DFT results

r2SCAN+U+rVV10 gives CoVBr6 (space group C2/m) a spacing between the uppermost valence band and the next one of like spin of 0.01 eV. DFT (r2SCAN) predicts that Au4Si (space group C2221) has an average atomic basin volume of gold from Bader analysis of 20.3 Å3 and an average atomic basin volume of silicon from Bader analysis of 10.3 Å3.